Calculated properties

Compound; Symmetry; Theory; Net spin moment (with spin-orbit coupling) [μB per formula unit]
La5Ga2Sb; I4/mcm; r2SCAN; 0.34
HfMnGa2; Pnma; r2SCAN; 1.04
Hf3Ni8Ga; R3m; r2SCAN; 0.39
Mn3Sn; Pmmn; r2SCAN; 3.14
Fe3Sb; Fm-3m; r2SCAN; 7.25
SrU2S5; P21/c; r2SCAN; 3.78
Ti4SnS8; R-3m; r2SCAN; 0.81
Rb3BiPu3Se8; C2/m; r2SCAN+rVV10; 13.57
Y5Sn2Sb2; Cmce; r2SCAN+rVV10; 1.06
Cu2SnV3(PO4)6; P1; r2SCAN+U; 3.00
MgTaNi14; P4/mmm; r2SCAN; 7.03
Sc4GaBiN; Cmcm; r2SCAN; 0.79